DFT results

CrZr2Se4 [C2/m] by DFT-r2SCAN → states at the Fermi level per eV per atom of its element (Cr 3d) 0.38, states at the Fermi level per eV per atom of its element (Zr 4d) 0.74, states at the Fermi level per eV per atom of its element (Se 4p) 0.098
Eu2PdAuIn4 [Amm2] by DFT-r2SCAN → states at the Fermi level per eV per atom of its element (Eu 5d) 0.51, states at the Fermi level per eV per atom of its element (Eu 4f) 0.83, states at the Fermi level per eV per atom of its element (Pd 4d) 0.14, states at the Fermi level per eV per atom of its element (Au 5d) 0.066, states at the Fermi level per eV per atom of its element (In 5s) 0.057, states at the Fermi level per eV per atom of its element (In 5p) 0.40
Hf3IrAl3Ge2 [P-62m] by DFT-r2SCAN → states at the Fermi level per eV per atom of its element (Hf 5d) 1.08, states at the Fermi level per eV per atom of its element (Ir 5d) 0.47, states at the Fermi level per eV per atom of its element (Al 3p) 0.21, states at the Fermi level per eV per atom of its element (Ge 4s) 0.014, states at the Fermi level per eV per atom of its element (Ge 4p) 0.11
V12FeSi3 [Pmmm] by DFT-r2SCAN → states at the Fermi level per eV per atom of its element (V 3d) 1.01, states at the Fermi level per eV per atom of its element (Fe 3d) 0.50, states at the Fermi level per eV per atom of its element (Si 3p) 0.14
Cu11In9 [P2/m] by DFT-r2SCAN → states at the Fermi level per eV per atom of its element (Cu 3d) 0.063, states at the Fermi level per eV per atom of its element (In 5s) 0.064, states at the Fermi level per eV per atom of its element (In 5p) 0.27
Y3Ni8Cu [R3m] by DFT-r2SCAN → states at the Fermi level per eV per atom of its element (Y 4d) 0.32, states at the Fermi level per eV per atom of its element (Ni 3d) 0.71, states at the Fermi level per eV per atom of its element (Cu 3d) 0.063
ThFe2Si2 [I4/mmm] by DFT-r2SCAN → states at the Fermi level per eV per atom of its element (Th 6d) 0.41, states at the Fermi level per eV per atom of its element (Th 5f) 0.19, states at the Fermi level per eV per atom of its element (Fe 3d) 0.69, states at the Fermi level per eV per atom of its element (Si 3p) 0.093
ZnInGa5 [P4/mmm] by DFT-r2SCAN → states at the Fermi level per eV per atom of its element (Zn 3d) 0.014, states at the Fermi level per eV per atom of its element (In 5s) 0.11, states at the Fermi level per eV per atom of its element (In 5p) 0.20, states at the Fermi level per eV per atom of its element (Ga 4s) 0.10, states at the Fermi level per eV per atom of its element (Ga 4p) 0.31
LaRh2B2 [Fddd] by DFT-r2SCAN → states at the Fermi level per eV per atom of its element (La 5d) 0.62, states at the Fermi level per eV per atom of its element (La 4f) 0.069, states at the Fermi level per eV per atom of its element (Rh 4d) 0.31, states at the Fermi level per eV per atom of its element (B 2p) 0.21
MnPt2Cu5 [Pbam] by DFT-r2SCAN → states at the Fermi level per eV per atom of its element (Mn 3d) 0.21, states at the Fermi level per eV per atom of its element (Pt 5d) 0.19, states at the Fermi level per eV per atom of its element (Cu 3d) 0.097